Crystal; Space group; Method; Result
Pd3Pt2Cu3; Immm; r2SCAN meta-GGA; "average atomic basin volume of palladium from Bader analysis 15.1 Å^3; average atomic basin volume of platinum from Bader analysis 16.4 Å^3; average atomic basin volume of copper from Bader analysis 10.9 Å^3"
SrCaZnSbP; Cmc2_1; r2SCAN+rVV10; "average atomic basin volume of strontium from Bader analysis 19.6 Å^3; average atomic basin volume of calcium from Bader analysis 15.2 Å^3; average atomic basin volume of zinc from Bader analysis 18.8 Å^3; average atomic basin volume of antimony from Bader analysis 46.1 Å^3; average atomic basin volume of phosphorus from Bader analysis 35.7 Å^3"